formula; space group; case; method; CO adsorption energy (r2SCAN) [eV]
Pt3Ge2; Cmcm; (130) slab, slab: large; r2SCAN; -1.359